Computed values

* In [P6₃/mmc, No. 194]: r²SCAN volume of the unit cell (4 atoms) 105.2 Å³